HSEsol predicts that beryllium zinc tin antimonide (Be7ZnSn8Sb16) (I-4) has a unit-cell volume (Z = 2) of 1767 Å³. SevenNet-0 (machine-learned potential) gives scandium rhodium silicide (ScRh2Si2) (I4/mmm) a unit-cell volume (10 atoms) of 157.2 Å³. DFT (LDA) predicts that Heusler MnCo2Ti (Fm-3m) has a unit-cell volume (Z = 4) of 183.1 Å³ and a volume per atom of 11.44 Å³. DFT (r2SCAN) gives Ag5NiSn2 (Pmm2) a unit-cell volume of 141.7 Å³, a number of atoms in the cell of 8 and a volume per atom of 17.71 Å³. DFT (r2SCAN) gives intermetallic Th3Ni3Bi4 (I-43d) a unit-cell volume of 941.2 Å³ and a number of formula units Z of 4. hybrid DFT (HSE06) gives gold indium telluride (AuInTe2) (I-42m) a unit-cell volume of 567.7 Å³ and a number of formula units Z of 4. HISS gives intermetallic V2CrMo2 (I4mm) a unit-cell volume (10 atoms) of 134.1 Å³. DFT (r2SCAN) gives intermetallic MgZrAg (P4/nmm) a unit-cell volume of 122.1 Å³ and a number of atoms in the cell of 6. DFT (r2SCAN) gives cadmium magnesium telluride (Cd2Mg5Te7) (R3m) a unit-cell volume (hexagonal axes) of 1437 Å³ and a number of formula units Z of 3. PET-OMAD-S (machine-learned potential) predicts that strontium tantalum tin oxide (Sr2TaSnO6) (P4/mmm) has a unit-cell volume of 133.7 Å³ and a number of formula units Z of 1. DFT-PBEsol gives intermetallic Cd3InGa8 (P-4m2) a unit-cell volume of 240.9 Å³ and a number of atoms in the cell of 12. PBE+U gives barium gadolinium indium sulfide (Ba3GdInS6) (R-3c) a unit-cell volume (hexagonal axes, 66 atoms) of 1799 Å³.